DFT results

We ran rVV10 on GeSeTe in Immm and found that its bulk modulus B is 29 GPa. When MnSb4O12 in P1 is calculated with r²SCAN+U, the bulk modulus B is 126 GPa. When Hf4TiSn3O16 in P2 is calculated with r²SCAN, the bulk modulus B is 196 GPa. When PbNi2Br6 in P-31m is calculated with LDA, the bulk modulus B is 29 GPa. When Au3Ag3Al2 in P-62m is calculated with EAM (force field), the bulk modulus B is 98 GPa. We ran r²SCAN on La3Ga2Ge3 in Cmcm and found that its bulk modulus B is 71 GPa. When TaIrGa in P-62m is calculated with r²SCAN, the bulk modulus B is 242 GPa. When MgCdMn2Te4 in R3m is calculated with MACE-MPA-0 (machine-learned potential) (remark: not the ground state), the bulk modulus B is 39 GPa.